Calculated properties

Pb2HfTiO6 (R3m) | HSE | unit cell volume (hexagonal axes): 399.6 Å³ | number of atoms in the cell: 30
WSTe (Aem2) | rev-vdW-DF2 | unit cell volume (12 atoms): 259.0 Å³
AlGa2P3 (P-3m1, #164) | GFN1-xTB (tight binding) | unit cell volume (Z = 1): 108.8 Å³ | volume per atom: 18.14 Å³
Ho3Fe6Zn2 (Im-3m) | GGA-PBE | unit cell volume (44 atoms): 717.6 Å³
UHf2ZrN4 (P-6m2) | r²SCAN | unit cell volume (Z = 1): 100.3 Å³
Zn2SSe (R3m) | BEEF-vdW | cell volume V (hexagonal axes): 267.0 Å³ | number of atoms in the cell: 12
CsO2Tl (R-3m, #166) | r²SCAN | unit cell volume (hexagonal axes, Z = 3): 219.7 Å³
Ag3FO4Te (P-43m, #215) | SevenNet-0 (machine-learned potential) | unit-cell volume (Z = 1): 150.2 Å³ | volume per atom: 16.68 Å³
La5P4Sb (Immm) | PET-OMat-S (machine-learned potential) | volume of the unit cell: 582.5 Å³ | number of atoms in the cell: 20 | volume per atom: 29.12 Å³
BiS3Y4 (I4/mmm, #139) | PET-OMat-S (machine-learned potential) | cell volume: 384.4 Å³ | number of formula units Z: 2 | volume per atom: 24.02 Å³
Ba2O6SnZr (Fm-3m, #225) | r²SCAN+rVV10 | cell volume: 573.2 Å³ | number of formula units Z: 4
Co3NiSb2As6 (P2/m) | GGA-PBE | unit cell volume: 206.5 Å³ | number of formula units Z: 1
InPt2Sm2 (P4/mbm, #127) | r²SCAN | cell volume V (10 atoms): 229.4 Å³
CGeO2Sr6 (Imm2, #44) | GGA-PBEsol | cell volume V (Z = 2): 470.9 Å³
Al3As2Sb (Imm2) | r²SCAN | cell volume V (Z = 2): 299.0 Å³
YSi2 (R-3m) | GGA-PBEsol | volume of the conventional unit cell (hexagonal axes, Z = 3): 183.6 Å³ | volume per atom: 20.39 Å³
In5P2AsSb2 (R3m) | GGA-PBEsol | unit-cell volume (hexagonal axes, 30 atoms): 884.7 Å³
AgIn2Sr (R-3m, #166) | r²SCAN | unit cell volume (hexagonal axes, 12 atoms): 343.6 Å³
Cu3Sn (P63/mmc, #194) | GGA-PBE | conventional cell volume: 117.2 Å³ | number of formula units Z: 2
Rb2LiDyBr6 (Fm-3m) | r²SCAN+rVV10 | volume of the conventional unit cell: 1280 Å³ | number of formula units Z: 4 | volume per atom: 32.00 Å³
Ta3C2 (R-3m) | r²SCAN+rVV10 | volume of the unit cell (hexagonal axes, 15 atoms): 189.6 Å³ | volume per atom: 12.64 Å³
FGdO (Pnma, #62) | GGA-PBE | unit cell volume: 159.4 Å³ | number of formula units Z: 4 | volume per atom: 13.28 Å³
O6PtSr3Zn (R-3c, #167) | HSE06+D3 | unit cell volume (hexagonal axes): 863.9 Å³ | number of atoms in the cell: 66
zinc-blende AlP (F-43m) | GFN1-xTB (tight binding) | unit-cell volume (Z = 4): 172.0 Å³